DFT results

When tetragonal TaMoPt2 (I4/mmm) is calculated with DFT-r2SCAN, the η of the EFG at Ta is 0.00 and the η of the EFG at Mo is 0.00. We ran DFT-r2SCAN on tetragonal IrPtAg (P4/nmm) and found that its η of the EFG at Ag is 0.00.